{"compound": "orthorhombic Ga7Zn5La", "space_group": "No. 44", "method": "r²SCAN", "energy above the convex hull [meV/atom]": 101, "atomization energy per atom [eV/atom]": 2.54, "electronic DOS g(E_F) [per eV per atom]": 0.33, "bare Sommerfeld coefficient [mJ/(mol K²)]": 10.0, "ρ [g/cc]": 7.00}